crystal  symmetry  theory  vibrational frequency with the highest IR intensity [cm^-1]  integrated molar absorption coefficient of the strongest IR band [km/mol]  combined IR intensity of all vibrational modes [km/mol]  maximum polar LO phonon wavenumber [cm^-1]
CuGeO3  R-3  r2SCAN and HSE06  735  464  2542  881